Computed values

When Tl₂Ag₂NpS₄ [C2/m] is calculated with r²SCAN, the energy above hull is 3 meV/atom, the cohesive energy is 3.77 eV/atom, the density is 7.46 g/cm³ and the formation energy with spin-orbit coupling is -0.815 eV/atom.

We ran r²SCAN+rVV10 on 3R-Ta2CS2 [R-3m] and found that its states at Fermi level with spin-orbit coupling is 0.27 per eV per atom and its cohesive energy with spin-orbit coupling is 7.00 eV/atom.

We ran r²SCAN on NiAs-type chromium(II) telluride and found that its mean Bader basin volume (Cr) is 13.7 Å³ and its mean Bader basin volume (Te) is 33.8 Å³.

When a two-dimensional structure of CoC₄N₂H₄Cl₂ [Cmmm] (2 layers) is calculated with rVV10, the largest spin moment on one atom is 0.877 μB.